First-principles data

Within HSE06 hybrid DFT, ZnFeNpO6 (space group P-31c) is found to have a calculated band-gap energy of 2.5 eV.

Within r2SCAN+rVV10, PbBiWOx glass (Pb:Bi:W = 46:39:15) (remark: a learned potential made the glass) is found to have a density ρ of 8.237 g cm⁻³, a modulus of elasticity of 33.635 GPa, a mean coordination of the cations of 4.861, a mean bond length of 2.258 Å and a formation energy of -1.526 eV per atom.